Calculated properties

At the DFT-r2SCAN level, hexagonal Ge3Mn5 (#193) shows an E_hull of 0.0 meV/atom, an energy of cohesion of 3.67 eV atom⁻¹, a DOS at the Fermi level of 0.41 per eV per atom, a γ_band of 7.76 mJ/(mol K²) and a density of 7.31 g cm⁻³.

At the DFT-r2SCAN level, Sr2NiPd4Sn3 (P-4m2) shows an E_hull of 90 meV/atom, an energy of cohesion of 4.02 eV atom⁻¹, a DOS at the Fermi level of 0.54 per eV per atom, a γ_band of 12.8 mJ/(mol K²), a density of 7.66 g cm⁻³ and a DFT+SOC formation energy of -0.578 eV atom⁻¹.

At the DFT-r2SCAN level, hexagonal B3IrU (#194) shows an E_hull of 9 meV/atom, an energy of cohesion of 6.82 eV atom⁻¹, a DOS at the Fermi level of 0.54 per eV per atom, a γ_band of 6.35 mJ/(mol K²), a density of 13.39 g cm⁻³ and a DFT+SOC formation energy of -0.611 eV atom⁻¹.

At the DFT-r2SCAN level, orthorhombic Co5In6 (#71) shows an E_hull of 155 meV/atom, an energy of cohesion of 3.31 eV atom⁻¹, a DOS at the Fermi level of 0.41 per eV per atom, a γ_band of 10.7 mJ/(mol K²) and a density of 9.05 g cm⁻³.

According to DFT-r2SCAN, monoclinic CoIrNi4Rh2 (#10) has an E_hull of 52 meV/atom, an energy of cohesion of 5.13 eV atom⁻¹, a DOS at the Fermi level of 0.95 per eV per atom, a γ_band of 17.84 mJ/(mol K²), a density of 11.85 g cm⁻³ and a DFT+SOC formation energy of 0.032 eV atom⁻¹.

According to DFT-r2SCAN, tetragonal NbPd9Sn2 (#123) has an E_hull of 7 meV/atom, an energy of cohesion of 4.63 eV atom⁻¹, a DOS at the Fermi level of 0.32 per eV per atom, a γ_band of 9.1 mJ/(mol K²), a density of 11.3 g cm⁻³ and a DFT+SOC formation energy of -0.470 eV atom⁻¹.

At the DFT-r2SCAN level, monoclinic P2Pd3Sr (#12) shows an E_hull of 32 meV/atom, an energy of cohesion of 4.30 eV atom⁻¹, a DOS at the Fermi level of 0.43 per eV per atom, a γ_band of 6.12 mJ/(mol K²) and a density of 7.44 g cm⁻³.

At the DFT-r2SCAN level, orthorhombic CoNiY (#74) shows an E_hull of 60 meV/atom, an energy of cohesion of 4.71 eV atom⁻¹, a DOS at the Fermi level of 0.71 per eV per atom, a γ_band of 5.04 mJ/(mol K²) and a density of 7.46 g cm⁻³.